[PBEsol+DMFT at 600 K with a fixed double counting, paramagnetic] ScMn2BC in Cmcm: paramagnet's gap by DMFT = 0.0 eV, mass enhancement by DMFT = 1.60, electronic heat capacity coefficient γ by DMFT, per formula unit = 19.3 mJ/(mol K²), largest instantaneous local moment along one axis by DMFT = 2.00 μB, paramagnet's largest lasting local moment along one axis by DMFT = 0.50 μB
[PBEsol+DMFT at 600 K with a fixed double counting, paramagnetic] Fe3GaGe2 in P6/mmm: paramagnet's gap by DMFT = 0.0 eV, mass enhancement by DMFT = 3.25, electronic heat capacity coefficient γ by DMFT, per formula unit = 130.0 mJ/(mol K²), largest instantaneous local moment along one axis by DMFT = 2.05 μB, paramagnet's largest lasting local moment along one axis by DMFT = 1.28 μB
[PBEsol+DMFT at 600 K with a fixed double counting, paramagnetic] TaMoFe₄ in F-43m, double counting: fixed, bands: pbesol, kelvin: 600: paramagnet's gap by DMFT = 0.0 eV, mass enhancement by DMFT = 2.02, electronic heat capacity coefficient γ by DMFT, per formula unit = 66.4 mJ/(mol K²), paramagnet's largest lasting local moment along one axis by DMFT = 0.87 μB, largest instantaneous local moment along one axis by DMFT = 2.01 μB
[PBEsol+DMFT at 600 K with a fixed double counting, paramagnetic] Ni₃Pd₄Cu in P4mm, double counting: fixed, bands: pbesol, kelvin: 600: paramagnet's gap by DMFT = 0.0 eV, mass enhancement by DMFT = 2.06, electronic heat capacity coefficient γ by DMFT, per formula unit = 93.3 mJ/(mol K²), paramagnet's largest lasting local moment along one axis by DMFT = 0.63 μB, largest instantaneous local moment along one axis by DMFT = 1.07 μB
[r2SCAN+DMFT at 600 K with a fixed double counting, paramagnetic] Hf₄Fe₄Ge₇ in I4/mmm, double counting: fixed, kelvin: 600: paramagnet's gap by DMFT = 0.0 eV, paramagnet's largest lasting local moment along one axis by DMFT = 0.76 μB, largest instantaneous local moment along one axis by DMFT = 1.88 μB
[r2SCAN+DMFT at 600 K with a fixed double counting, paramagnetic] Ta₂VC₂ in R-3m: paramagnet's gap by DMFT = 0.0 eV, mass enhancement by DMFT = 1.10, electronic heat capacity coefficient γ by DMFT, per formula unit = 4.0 mJ/(mol K²), largest instantaneous local moment along one axis by DMFT = 1.73 μB, paramagnet's largest lasting local moment along one axis by DMFT = 0.06 μB
[PBEsol+DMFT at 600 K with a fixed double counting, paramagnetic] hexagonal MnPtGa: paramagnet's gap by DMFT = 0.0 eV, largest instantaneous local moment along one axis by DMFT = 3.85 μB, paramagnet's largest lasting local moment along one axis by DMFT = 3.73 μB
[PBEsol+DMFT at 600 K with a fixed double counting, paramagnetic] Fe₅Ga₂Si in C2/m, double counting: fixed, bands: pbesol, kelvin: 600: paramagnet's gap by DMFT = 0.0 eV, paramagnet's largest lasting local moment along one axis by DMFT = 2.18 μB, largest instantaneous local moment along one axis by DMFT = 2.53 μB